DFT results

Ba$_{2}$Sr$_{3}$Ta$_{4}$O$_{15}$ (space group No. 156) / SevenNet-l3i5 (machine-learned potential) / cell volume (Z = 1) 341.6 Å³ / volume per atom 14.23 Å³
TbYCl$_{6}$ (space group No. 174) / vdW-DF-cx / volume of the conventional unit cell (Z = 1) 184.6 Å³